Calculated properties

Ga₂SiTe₅ (P2₁, no. 4)
functional: r²SCAN+rVV10
cell volume: 1012 Å³
number of atoms in the cell: 32
volume per atom: 31.61 Å³